Computed values

MS1 gives Pb4SiGe3 (space group R3m) a unit-cell volume (hexagonal axes) of 717.6 Å³ and a number of formula units Z of 3.

DFT-PBEsol gives Sc3AsS2 (space group Immm) a unit-cell volume of 215.8 Å³ and a number of formula units Z of 2.

MACE-MPA-0 (machine-learned potential) gives Rb2LiAuH6 (space group I4/mmm) a unit-cell volume of 328.5 Å³ and a number of formula units Z of 2.

DFT-r2SCAN predicts that NaPd2Zn3 (space group P6/mmm) has a unit-cell volume (Z = 1) of 102.3 Å³.

DFT-r2SCAN predicts that CaPbSeO6 (space group P312) has a unit-cell volume (9 atoms) of 118.7 Å³ and a volume per atom of 13.19 Å³.

DFT-PBEsol predicts that Mo2Si (space group P4/nmm) has a unit-cell volume of 85.98 Å³ and a number of formula units Z of 2.

revPBE gives Ni2In-type MnPtGa a unit-cell volume of 92.76 Å³, a number of atoms in the cell of 6 and a volume per atom of 15.46 Å³.

DFT-r2SCAN predicts that InAsSe (space group Pnma) has a unit-cell volume of 339.4 Å³, a number of formula units Z of 4 and a volume per atom of 28.28 Å³.

r2SCAN+D4 gives LiAu2PS4 (space group I222) a unit-cell volume (Z = 2) of 332.8 Å³ and a volume per atom of 20.80 Å³.

PET-OMat-S (machine-learned potential) predicts that TiTaC2 (space group P4/mmm) has a unit-cell volume (4 atoms) of 42.99 Å³ and a volume per atom of 10.75 Å³.

r2SCAN+U predicts that CaMn4O8 (space group P21/c) has a unit-cell volume (52 atoms) of 568.9 Å³.

MACE-MPA-0 (machine-learned potential) gives tetragonal TaRu a unit-cell volume of 32.06 Å³, a number of formula units Z of 1 and a volume per atom of 16.03 Å³.

DFT-r2SCAN predicts that Y8FeSb3Te2Se2 (space group C2/m) has a unit-cell volume (Z = 2) of 885.3 Å³.

r2SCAN+U gives Sr2CoO4 (space group Pmmn) a unit-cell volume of 367.4 Å³, a number of atoms in the cell of 28 and a volume per atom of 13.12 Å³.

DFT (LDA) predicts that GeHf3O8 (space group P2/m) has a unit-cell volume of 137.5 Å³ and a number of atoms in the cell of 12.

r2SCAN+rVV10 predicts that GdGaCl (space group P-3m1) has a unit-cell volume of 146.2 Å³, a number of formula units Z of 2 and a volume per atom of 24.37 Å³.

r2SCAN+rVV10 gives A15 trichromium silicide a unit-cell volume (Z = 2) of 89.37 Å³.

r2SCAN+rVV10 predicts that Sc3HfSe5 (space group Cm) has a unit-cell volume of 387.5 Å³ and a number of formula units Z of 2.

mBEEF predicts that Ti5TaAu2 (space group P-4m2) has a unit-cell volume of 130.7 Å³ and a number of formula units Z of 1.

DFT-PBEsol predicts that AgH (space group P63mc) has a unit-cell volume (4 atoms) of 43.39 Å³.

DFT-r2SCAN gives HfTiAg4 (space group P4/mmm) a unit-cell volume (6 atoms) of 106.4 Å³.

vdW-DF-C09 predicts that matlockite-type SrFBr (space group P4/nmm) has a unit-cell volume of 128.4 Å³ and a number of atoms in the cell of 6.

DFT-PBEsol predicts that Mo2RhAl (space group Pmmm) has a unit-cell volume (Z = 1) of 58.10 Å³.

DFT-r2SCAN gives Na2HgGeSe4 (space group I-42m) a unit-cell volume of 394.6 Å³, a number of formula units Z of 2 and a volume per atom of 24.66 Å³.

DFT-PBEsol gives lanthanum chromate(V) (space group I41/a) a unit-cell volume (Z = 4) of 314.0 Å³.

DFT-r2SCAN gives CaO6 (space group Pmm2) a unit-cell volume of 87.85 Å³ and a number of formula units Z of 1.

DFT-PBEsol gives Ga4PAs3 (space group P3m1) a unit-cell volume (8 atoms) of 175.8 Å³.

DFT-r2SCAN predicts that scandium orthoaluminate perovskite (space group Pnma) has a unit-cell volume of 185.6 Å³ and a number of formula units Z of 4.

DFT-r2SCAN gives Rb2PbGeO4 (space group Pmmn) a unit-cell volume (16 atoms) of 308.5 Å³.

DFT-r2SCAN gives Mg3WO6 (space group R-3) a unit-cell volume (hexagonal axes, 60 atoms) of 653.4 Å³.

DFT-HSE06 predicts that KGaTe2 (space group I-42d) has a unit-cell volume of 590.1 Å³, a number of atoms in the cell of 16 and a volume per atom of 36.88 Å³.

DFT-r2SCAN predicts that Ru2FeAl (space group P4/mmm) has a unit-cell volume of 52.52 Å³, a number of atoms in the cell of 4 and a volume per atom of 13.13 Å³.